We ran r²SCAN on LaPd5Ga2 (Immm, No. 71) and found that its energy above hull is 67 meV/atom, its cohesive energy is 4.50 eV/atom, its states at Fermi level is 0.44 per eV per atom, its unenhanced Sommerfeld coefficient is 8.40 mJ/(mol K²) and its density is 9.52 g/cm³.
We ran r²SCAN on ScCu (Cmcm, No. 63) and found that its energy above hull is 31 meV/atom, its cohesive energy is 4.20 eV/atom, its states at Fermi level is 0.81 per eV per atom, its unenhanced Sommerfeld coefficient is 3.82 mJ/(mol K²) and its density is 5.14 g/cm³.
When Hf6CoAs2 (P-62m, No. 189) is calculated with r²SCAN, the energy above hull is 3 meV/atom, the cohesive energy is 6.11 eV/atom, the states at Fermi level is 0.53 per eV per atom, the unenhanced Sommerfeld coefficient is 11.34 mJ/(mol K²), the density is 12.69 g/cm³ and the formation energy with spin-orbit coupling is -0.713 eV/atom.
When LaRh2Bi2 (P2_1/m, No. 11) is calculated with r²SCAN, the energy above hull is 13 meV/atom, the cohesive energy is 4.48 eV/atom, the states at Fermi level is 0.64 per eV per atom, the unenhanced Sommerfeld coefficient is 7.50 mJ/(mol K²), the density is 10.67 g/cm³ and the formation energy with spin-orbit coupling is -0.550 eV/atom.